First-principles data

| formula | space group | system | method | remark | result |
|---|---|---|---|---|---|
| Rb3Mn2H9 | #167 | - | r2SCAN shifted to the HSE06 gap | - | refractive index at long wavelengths 1.86; electronic permittivity 3.47; refractive index at 589 nm 2.05; birefringence at long wavelengths 0.312; birefringence at 589 nm 0.615; onset of direct absorption at 1 per μm 2.53 eV |
| YRuAl | #189 | - | DFT-HSE06 | - | lowest optical phonon at the zone centre (negative if imaginary) 91.89 cm⁻¹ |
| La9Sn3N2 | P-3m1 | - | DFT-r2SCAN | - | plasma frequency 2.57 eV; rms Fermi velocity 3.02 ×10⁵ m/s; resistivity times mean free path 24.3 ×10⁻¹⁶ Ω m²; lowest plasma frequency 2.32 eV; highest plasma frequency 2.70 eV; resistivity times mean free path along best axis 22.1 ×10⁻¹⁶ Ω m² |
| In3Ga2As3Sb2 | #44 | - | DFT-r2SCAN | - | lattice constant a 4.321 Å; lattice constant b 4.338 Å; lattice constant c 30.56 Å; density 5.521 g/cm³; mean distance to the nearest neighbour 2.615 Å; shortest distance between two atoms 2.527 Å |
| SrAu2GaSn | #129 | - | DFT-r2SCAN | - | states at the Fermi level per eV per atom of its element (Sr 4d) 0.44; states at the Fermi level per eV per atom of its element (Au 5d) 0.10; states at the Fermi level per eV per atom of its element (Ga 4s) 0.061; states at the Fermi level per eV per atom of its element (Ga 4p) 0.62; states at the Fermi level per eV per atom of its element (Sn 5s) 0.11; states at the Fermi level per eV per atom of its element (Sn 5p) 0.40 |
| pyrochlore bismuth iridate | - | - | DFT-r2SCAN | - | nearest neighbours (Ir–O) 2.01 Å; nearest neighbours (Bi–O) 2.24 Å |
| C6H12N2PdS4 | #2 | under biaxial strain of -2% in the (100) plane | HSE06+D3 | - | longest distance from Pd to its first shell of neighbours 2.328 Å; strain normal to the (100) plane 3.053 % |
| TiTa2B3 | Cmcm | - | r2SCAN+D4 | - | magnetic moment 0.00 μB/atom |
| YRh3B2 | P6/mmm | - | DFT-r2SCAN | - | volume 13.1 Å³/atom |
| LaPd2Al10 | #69 | - | DFT-r2SCAN | - | bulk modulus 100 GPa |
| Mg3Al2Si3O12 | Ia-3d | - | DFT-r2SCAN | - | electrons per atom (filled shells, Al 3p) 0.7; band centre from the valence band top (filled shells, Al 3p) -4.44 eV; electrons per atom (filled shells, Si 3p) 0.9; band centre from the valence band top (filled shells, Si 3p) -4.27 eV; electrons per atom (filled shells, O 2p) 5.2; band centre from the valence band top (filled shells, O 2p) -2.58 eV |
| RbTbS2 | #166 | - | DFT-HSE06 | - | largest spin moment on one atom 5.898 μB |
| Ti3Ru2Cu | #123 | - | DFT-r2SCAN | - | volume 14.4 Å³/atom |
| Pnma ZrGe(110) on Cmcm ScGe2(010) | - | - | r2SCAN+rVV10 | - | work of separation 2.45 J/m²; shortest distance across 2.54 Å; contact potential -1.44 eV |
| Li2SbSe3 | #12 | - | DFT-r2SCAN | - | states at the Fermi level 0.28 per eV per atom |
| amorphous Ta72Hf22Zr6 oxide | - | - | DFT-r2SCAN | a learned potential made the glass | static dielectric constant 17.175 |
| BaCa2GeBr8 | #10 | - | r2SCAN+rVV10 | - | distance to the next valence band 0.56 eV |
| InGa4P3As2 | R3m | - | DFT-PBEsol | doubtful | mean electronic relative permittivity 12.14; long-wavelength refractive index (mean over directions) 3.484 |
| Ba8P5 | C2/m | - | r2SCAN+rVV10 | - | mean Bader basin volume (Ba) 39.7 Å³; mean Bader basin volume (P) 50.3 Å³ |
| Ba4Bi3FeO12 | #229 | - | r2SCAN+U | - | unscreened plasma energy of free electrons 2.34 eV; sunlight absorbed by an opaque piece 78 %; daylight through a 10 nm film 68 %; mean interband ε2 from 800 to 2500 nm 2.6 |
| SrCoIrB2 | I-4m2 | - | DFT-r2SCAN | - | unscreened plasma energy of free electrons 2.16 eV; least unscreened plasma energy over polarisations 1.79 eV; lowest plasmon 14.08 eV; sunlight absorbed by an opaque piece 57 %; daylight through a 10 nm film 38 %; width of hyperbolic range 0.00 eV |
| Mo3S2Se4 | #8 | under biaxial strain of +0.75% in the (001) plane | r2SCAN+D3(BJ) | - | theoretical smallest direct gap 1.500 eV |
| Fe4CoRh3 | #123 | - | DFT-r2SCAN | - | field gradient Vzz (Co) -1.30 ×10²¹ V/m²; field gradient's asymmetry (Co) 0.00; quadrupole coupling size (Co) 13.2 MHz; highest NQR line (Co) 2.84 MHz |
| Pb2CoTeO6 | R-3 | - | r2SCAN+U | - | mean Bader basin volume (Pb) 19.2 Å³; mean Bader basin volume (Co) 9.0 Å³; mean Bader basin volume (Te) 8.3 Å³; mean Bader basin volume (O) 12.3 Å³ |